Computed values

According to r2SCAN+U, AsNi16O48Sn15 in R3, no. 146 has a density of 6.65 g/cm3 and an E_compound − E_competing phases of 72 meV atom⁻¹.
According to rev-vdW-DF2, Nb5Pb2Te2Tl in P4/mmm, no. 123 has a density of 9.41 g/cm3, an E_compound − E_competing phases of 54 meV atom⁻¹ and a DOS at the Fermi level of 0.93 per eV per atom.
At the r2SCAN+rVV10 level, BiInTa8 in I4mm, no. 107 shows a density of 14.74 g/cm3, an E_compound − E_competing phases of 57 meV atom⁻¹, a cohesive energy of 7.15 eV per atom and a DOS at the Fermi level of 0.88 per eV per atom.
At the r2SCAN+rVV10 level, CuMnTe4 in P2/m, no. 10 shows a density of 6.67 g/cm3.